Calculated properties

Within DFT (r2SCAN), BaMgTe2O7 [#40] (at 300 K) is found to have a median phonon group velocity (heat-carrying modes, minimum-κ direction) of 2.2 km/s and a median lifetime of heat-carrying phonons along the direction of lowest thermal conductivity of 29 ps.

Within r²SCAN+U, SrAg3Co4O12 (strontium silver cobalt oxide) [#204] is found to have a cobalt site moment of 1.87 μ_B and an oxygen site moment of -0.08 μ_B.

Within DFT (r2SCAN), PdHf3S6 [R-3] is found to have an absorption cross section per unit volume of a small sphere in water from 400 to 700 nm of 13 μm²/μm³ and an absorption cross section per unit volume of a small sphere in water from 700 to 1350 nm of 6.2 μm²/μm³.

Within DFT (r2SCAN), ZrCuP2 (zirconium copper phosphide) [#129] is found to have a K0 of 141 GPa.